NaCeS₂ [R-3m] by DFT-PBEsol → net moment 1.0 μB/formula unit
Li5Cr4FeO10 [R-3m] by DFT-r2SCAN (remark: another spin order may be lower) → net moment 17.02 μB/formula unit
BaY2Si2O7F2 [P-1] by DFT-r2SCAN → net moment 0.00 μB/formula unit
NaCuZnTe₂ [P3m1] by SCAN → net moment 0.00 μB/formula unit
Rb₃Lu₂InO₆ [Cm] by DFT-HSE06 → net moment 0.00 μB/formula unit
Ag₈Cu₈Hg₇NiGe₈S₃₂ [C2] by DFT-r2SCAN → net moment 0.00 μB/formula unit
CoAl₂ [Fddd] by DFT-r2SCAN → net moment 0.00 μB/formula unit
CoPt₃Al₄ [Im-3m] by DFT (LDA) → net moment 0.66 μB/formula unit